Computed values

According to DFT-PBEsol, Hf5ZrN6O3 (Cm) has a unit-cell volume of 350.6 Å³, a number of atoms in the cell of 30 and a volume per atom of 11.69 Å³. According to DFT-r2SCAN, Rb2VBr5 (I4mm) has a unit-cell volume of 585.4 Å³ and a number of atoms in the cell of 16.